DFT results

LaAg2InF8 in No. 10 by r²SCAN => K/G 3.57, compressional wave velocity 4.09 km s⁻¹, transverse acoustic velocity 1.85 km s⁻¹, average elastic wave velocity v_m 2.08 km s⁻¹, T_D 254 K, minimum lattice contribution to the thermal conductivity 0.72 W/mK
La2Rh2Al in No. 71 by r²SCAN (remark: metallic, and in good metals electrons carry most of the heat) => K/G 4.73, compressional wave velocity 3.90 km s⁻¹, transverse acoustic velocity 1.58 km s⁻¹, average elastic wave velocity v_m 1.79 km s⁻¹, T_D 189 K, minimum lattice contribution to the thermal conductivity 0.50 W/mK
Ru3Al2Sn in P4/mmm by r²SCAN (remark: metallic, and in good metals electrons carry most of the heat) => K/G 1.93, compressional wave velocity 6.28 km s⁻¹, transverse acoustic velocity 3.48 km s⁻¹, average elastic wave velocity v_m 3.87 km s⁻¹, T_D 475 K, minimum lattice contribution to the thermal conductivity 1.3 W/mK
La4Si2O7S3 in I41/amd by r²SCAN => K/G 2.28, compressional wave velocity 5.91 km s⁻¹, transverse acoustic velocity 3.11 km s⁻¹, average elastic wave velocity v_m 3.48 km s⁻¹, T_D 405 K, minimum lattice contribution to the thermal conductivity 1.0 W/mK
Sc2RhAg in No. 123 by r²SCAN (remark: metallic, and in good metals electrons carry most of the heat) => K/G 4.03, compressional wave velocity 4.62 km s⁻¹, transverse acoustic velocity 1.99 km s⁻¹, average elastic wave velocity v_m 2.25 km s⁻¹, T_D 255 K, minimum lattice contribution to the thermal conductivity 0.69 W/mK
Cs2TiP4O13 in P-1 by r²SCAN => K/G 1.49, compressional wave velocity 3.94 km s⁻¹, transverse acoustic velocity 2.34 km s⁻¹, average elastic wave velocity v_m 2.59 km s⁻¹, T_D 307 K, minimum lattice contribution to the thermal conductivity 0.76 W/mK
SrCaCuO3 in No. 44 by r²SCAN => K/G 1.79, compressional wave velocity 6.40 km s⁻¹, transverse acoustic velocity 3.62 km s⁻¹, average elastic wave velocity v_m 4.02 km s⁻¹, T_D 503 K, minimum lattice contribution to the thermal conductivity 1.3 W/mK
CaSnVF6 in No. 163 by r2SCAN+U => K/G 3.24, compressional wave velocity 4.72 km s⁻¹, transverse acoustic velocity 2.21 km s⁻¹, average elastic wave velocity v_m 2.48 km s⁻¹, T_D 296 K, minimum lattice contribution to the thermal conductivity 0.82 W/mK
post-perovskite CaPtO3 by r²SCAN => K/G 2.11, compressional wave velocity 5.80 km s⁻¹, transverse acoustic velocity 3.13 km s⁻¹, average elastic wave velocity v_m 3.49 km s⁻¹, T_D 461 K, minimum lattice contribution to the thermal conductivity 1.3 W/mK
K2Cu3Zn(PO4)3F in No. 11 by r²SCAN => K/G 1.71, compressional wave velocity 4.66 km s⁻¹, transverse acoustic velocity 2.67 km s⁻¹, average elastic wave velocity v_m 2.97 km s⁻¹, T_D 379 K, minimum lattice contribution to the thermal conductivity 1.0 W/mK
La4PtSn3 in No. 25 by r²SCAN (remark: metallic, and in good metals electrons carry most of the heat) => K/G 2.47, compressional wave velocity 3.55 km s⁻¹, transverse acoustic velocity 1.82 km s⁻¹, average elastic wave velocity v_m 2.04 km s⁻¹, T_D 194 K, minimum lattice contribution to the thermal conductivity 0.41 W/mK
AgMnO2 in No. 63 by r2SCAN+U => K/G 3.47, compressional wave velocity 5.16 km s⁻¹, transverse acoustic velocity 2.35 km s⁻¹, average elastic wave velocity v_m 2.65 km s⁻¹, T_D 339 K, minimum lattice contribution to the thermal conductivity 1.0 W/mK
Gd2W4O15 in No. 14 by r²SCAN => K/G 1.72, compressional wave velocity 3.71 km s⁻¹, transverse acoustic velocity 2.12 km s⁻¹, average elastic wave velocity v_m 2.36 km s⁻¹, T_D 277 K, minimum lattice contribution to the thermal conductivity 0.69 W/mK
Ni5Si3 in No. 65 by r²SCAN (remark: metallic, and in good metals electrons carry most of the heat) => K/G 2.63, compressional wave velocity 6.74 km s⁻¹, transverse acoustic velocity 3.39 km s⁻¹, average elastic wave velocity v_m 3.80 km s⁻¹, T_D 514 K, minimum lattice contribution to the thermal conductivity 1.6 W/mK
Ba2Mg6Ge3 in P-62m by r²SCAN (remark: metallic, and in good metals electrons carry most of the heat) => K/G 1.33, compressional wave velocity 4.77 km s⁻¹, transverse acoustic velocity 2.92 km s⁻¹, average elastic wave velocity v_m 3.22 km s⁻¹, T_D 322 K, minimum lattice contribution to the thermal conductivity 0.67 W/mK
Mg2IrSb in No. 194 by r²SCAN (remark: metallic, and in good metals electrons carry most of the heat) => K/G 2.45, compressional wave velocity 4.53 km s⁻¹, transverse acoustic velocity 2.33 km s⁻¹, average elastic wave velocity v_m 2.61 km s⁻¹, T_D 291 K, minimum lattice contribution to the thermal conductivity 0.72 W/mK
Y2ScZrSb4 in No. 10 by r2SCAN+rVV10 (remark: metallic, and in good metals electrons carry most of the heat) => K/G 1.69, compressional wave velocity 4.69 km s⁻¹, transverse acoustic velocity 2.70 km s⁻¹, average elastic wave velocity v_m 3.00 km s⁻¹, T_D 297 K, minimum lattice contribution to the thermal conductivity 0.62 W/mK
La3Si6N11 in No. 100 by r²SCAN => K/G 1.56, compressional wave velocity 7.87 km s⁻¹, transverse acoustic velocity 4.63 km s⁻¹, average elastic wave velocity v_m 5.13 km s⁻¹, T_D 657 K, minimum lattice contribution to the thermal conductivity 1.8 W/mK
Cs2NaGaF6 in R-3m by r²SCAN => K/G 1.97, compressional wave velocity 3.79 km s⁻¹, transverse acoustic velocity 2.08 km s⁻¹, average elastic wave velocity v_m 2.32 km s⁻¹, T_D 269 K, minimum lattice contribution to the thermal conductivity 0.67 W/mK
calcium metagermanate in No. 2 by r²SCAN => K/G 2.06, compressional wave velocity 5.55 km s⁻¹, transverse acoustic velocity 3.01 km s⁻¹, average elastic wave velocity v_m 3.36 km s⁻¹, T_D 421 K, minimum lattice contribution to the thermal conductivity 1.1 W/mK; vs measured: longitudinal speed of sound 6.01 km/s (wollastonite), transverse speed of sound 3.31 km/s (wollastonite)
SrBi2FeO6 in No. 146 by r2SCAN+U => K/G 3.89, compressional wave velocity 4.53 km s⁻¹, transverse acoustic velocity 1.98 km s⁻¹, average elastic wave velocity v_m 2.24 km s⁻¹, T_D 272 K, minimum lattice contribution to the thermal conductivity 0.79 W/mK
Cd2GeSiAs4 in I-4 by r2SCAN+rVV10 => K/G 2.07, compressional wave velocity 4.55 km s⁻¹, transverse acoustic velocity 2.47 km s⁻¹, average elastic wave velocity v_m 2.75 km s⁻¹, T_D 283 K, minimum lattice contribution to the thermal conductivity 0.63 W/mK
MgNiO2 in No. 141 by r2SCAN+U => K/G 1.55, compressional wave velocity 8.23 km s⁻¹, transverse acoustic velocity 4.85 km s⁻¹, average elastic wave velocity v_m 5.37 km s⁻¹, T_D 764 K, minimum lattice contribution to the thermal conductivity 2.3 W/mK
CoMnV4O12 in No. 1 by r2SCAN+U => K/G 1.94, compressional wave velocity 5.37 km s⁻¹, transverse acoustic velocity 2.97 km s⁻¹, average elastic wave velocity v_m 3.31 km s⁻¹, T_D 412 K, minimum lattice contribution to the thermal conductivity 1.1 W/mK
Sr8CoMn2N8 in No. 12 by r²SCAN (remark: metallic, and in good metals electrons carry most of the heat) => K/G 1.89, compressional wave velocity 5.00 km s⁻¹, transverse acoustic velocity 2.79 km s⁻¹, average elastic wave velocity v_m 3.10 km s⁻¹, T_D 348 K, minimum lattice contribution to the thermal conductivity 0.83 W/mK
YAgSnS4 in No. 74 by r²SCAN => K/G 2.94, compressional wave velocity 4.56 km s⁻¹, transverse acoustic velocity 2.21 km s⁻¹, average elastic wave velocity v_m 2.48 km s⁻¹, T_D 256 K, minimum lattice contribution to the thermal conductivity 0.60 W/mK
Mg8Ga2Al in No. 71 by r²SCAN (remark: metallic, and in good metals electrons carry most of the heat) => K/G 2.71, compressional wave velocity 5.16 km s⁻¹, transverse acoustic velocity 2.57 km s⁻¹, average elastic wave velocity v_m 2.88 km s⁻¹, T_D 313 K, minimum lattice contribution to the thermal conductivity 0.76 W/mK
Mg2NiAuN in P4/mmm by r²SCAN (remark: metallic, and in good metals electrons carry most of the heat) => K/G 1.92, compressional wave velocity 5.08 km s⁻¹, transverse acoustic velocity 2.81 km s⁻¹, average elastic wave velocity v_m 3.13 km s⁻¹, T_D 390 K, minimum lattice contribution to the thermal conductivity 1.0 W/mK
Ca3PdN in Pm-3m by r²SCAN (remark: metallic, and in good metals electrons carry most of the heat) => K/G 1.80, compressional wave velocity 5.34 km s⁻¹, transverse acoustic velocity 3.02 km s⁻¹, average elastic wave velocity v_m 3.36 km s⁻¹, T_D 358 K, minimum lattice contribution to the thermal conductivity 0.81 W/mK
Ti2CuBi3 in No. 115 by r²SCAN (remark: metallic, and in good metals electrons carry most of the heat) => K/G 1.93, compressional wave velocity 3.79 km s⁻¹, transverse acoustic velocity 2.10 km s⁻¹, average elastic wave velocity v_m 2.34 km s⁻¹, T_D 249 K, minimum lattice contribution to the thermal conductivity 0.57 W/mK
Rh2CrSi in No. 139 by r²SCAN (remark: metallic, and in good metals electrons carry most of the heat) => K/G 2.46, compressional wave velocity 6.27 km s⁻¹, transverse acoustic velocity 3.22 km s⁻¹, average elastic wave velocity v_m 3.61 km s⁻¹, T_D 456 K, minimum lattice contribution to the thermal conductivity 1.3 W/mK
CaYZnAl in No. 99 by r²SCAN (remark: metallic, and in good metals electrons carry most of the heat) => K/G 1.48, compressional wave velocity 4.94 km s⁻¹, transverse acoustic velocity 2.94 km s⁻¹, average elastic wave velocity v_m 3.26 km s⁻¹, T_D 336 K, minimum lattice contribution to the thermal conductivity 0.72 W/mK